DFT results

I2La2Sn in P-3m1, atomically thin sheet, N = 3 layers
functional: HSE06+D3
calculated band gap: 0.5 eV